Compound	Theory	Offset of the lowest direct bandgap above the fundamental bandgap in one-shot GW before excitonic corrections [eV]
benitoite-type TiBaSi3O9	G₀W₀@r²SCAN	0.03